DFT results

Ba2NO6H3 [P-62m]
functional: r2SCAN
Fröhlich α (electrons): 9.59
valence-band Fröhlich constant: 5.91
effective longitudinal optical phonon frequency: 40 meV

Ag3YS3 [R-3]
functional: r2SCAN
Fröhlich α (electrons): 1.32
polaron binding energy E_pol (electron): 31 meV
electron polaron effective mass: 0.46 m_e
valence-band Fröhlich constant: 1.83
polaron binding energy Ep (holes): 44 meV
hole polaron effective mass: 1.0 m_e